We ran r2SCAN meta-GGA on Ca5SiO4(PO4)2 [No. 19] and found that its CBM effective mass is 0.59 m_e. When ZrTa2Ir9 [No. 123] is calculated with r2SCAN meta-GGA, the ε_2^inter(3 eV) is 33 and the ε_2^inter(5 eV) is 14. When RbScGeBr3Cl3 [No. 1] is calculated with r2SCAN+D3(BJ), the highest Γ-point phonon frequency of the simulation cell is 304.7 1/cm and the energy of mixing ΔE_mix (reference states: RbScGeCl6 and RbScGeBr6, both in space group P312) is -2.770 meV atom⁻¹. When In4AsN3 [Pm-3m] is calculated with DFT (PBEsol), the average DOS within approximately ±0.4 eV of the Fermi level is 0.328 states/eV per atom and the highest Γ-point phonon frequency of the simulation cell is 329.1 1/cm. When MgSc4Co5 [No. 123] is calculated with MACE-MPA-0 (machine-learned potential), the compression modulus is 111 GPa. We ran r2SCAN meta-GGA on Y2SnN [No. 166] and found that its Y–N nearest-neighbor distance is 2.43 Å and its Y–Sn nearest-neighbor distance is 3.23 Å. We ran r2SCAN+rVV10 on amorphous In67Si15Sn10Zn8 oxide (remark: a learned potential made the glass) and found that its constant-volume specific heat (harmonic approximation, 500 K) is 0.464 J g⁻¹ K⁻¹ and its constant-volume specific heat (harmonic approximation, 600 K) is 0.479 J g⁻¹ K⁻¹. We ran HSE06 hybrid DFT on Dy2CdS4 [Fd-3m] and found that its high-frequency dielectric constant ε_∞ is 5.35, its real part of the refractive index is 2.31, its birefringence is 0.000, its sub-bandgap reflectance is 0.157 and its electronic polarizability volume is 24.7 Å³ per formula unit. We ran r2SCAN with HSE06 band edges on tantalum nitride deposited on AlGaN2(10-10) (remark: this method failed its lab check) and found that its E_c − E_F at the interface is 0.34 eV and its E_F − E_v at the interface is 3.85 eV. When hexagonal niobium nitride (10-10) grown on hafnium triselenide (001) is calculated with r2SCAN+rVV10, the closest atomic contact across the interface is 3.25 Å and the interfacial dipole energy is 0.21 eV. When Ru3RhSb9Te3 [R3] (temperature: 300, grain: 50) is calculated with Boltzmann equation in PET-MAD, on a structure that the potential relaxed and DFT didn't, the mean phonon thermal conductivity κ_ph at room temperature and 50 nm grain size from the Boltzmann transport equation with a machine-learned interatomic potential is 3.19 W/(m K). We ran r2SCAN with the coupling to phonons on pyrite-type rhodium diselenide and found that its Sommerfeld coefficient γ (r2SCAN, SOC-corrected where applicable) is 10.17 mJ/(mol K²). When MgIr2B2 [No. 139] is calculated with r2SCAN meta-GGA, the ρλ along the worst axis is 62.6 ×10⁻¹⁶ Ω m². We ran r2SCAN meta-GGA on Sr2IrH5 [No. 107] (+3.6% [001] uniaxial strain, lateral dimensions fixed) and found that its calculated direct band gap is 0.854 eV. We ran r2SCAN meta-GGA on PdAu2F8 [No. 14] (calculated at 600 K) and found that its cubic anharmonicity of the forces at classical thermal amplitudes as a percentage of the harmonic term is 25, its 100 × τ_4ph⁻¹/τ_total⁻¹ for heat-carrying modes is 23 and its percentage contribution of tunneling to thermal conductivity is 32. We ran HSE06 hybrid DFT on ZnPbAsSb [No. 24] and found that its calculated bandgap energy is 0.00 eV.